Calculated properties

## CsKHgGe (Ama2)
DD-r²SCANH with spin-orbit coupling results
excess of the least direct gap over the band gap by DD-r2SCANH: 0.14 eV

## orthorhombic NH4PH2S2 (Cmme)
r²SCAN+rVV10 results
energy above hull: 0.0 meV/atom
cohesive energy: 3.18 eV/atom
density: 1.57 g/cm³

## monoclinic Sr2AuIn (P21/m)
r²SCAN results
colour CIELAB (L*): 83
colour CIELAB (a*): -4
colour CIELAB (b*): 19
colour CIELAB (C*): 19

## YSbO3 (P21/c)
DD-RSH-CAM with spin-orbit coupling results
calculated band gap: 4.48 eV

## monoclinic CaSn5Te6 (C2/m)
r²SCAN with spin–orbit coupling results
r2SCAN gap with the coupling: 0.34 eV

## orthorhombic ZnSb(100)/cubic GaAs(100) interface
r²SCAN+rVV10 with HSE06 band edges results
valence offset (film less substrate): 0.786 eV

## monoclinic SrZn2F6 (C2/m)
r²SCAN results
energy above hull: 28 meV/atom
cohesive energy: 4.23 eV/atom
density: 4.19 g/cm³

## trigonal CoNi7Cu4 (P-3m1)
r²SCAN results
magnetisation: 0.55 T
spin polarisation at Fermi level: -68 %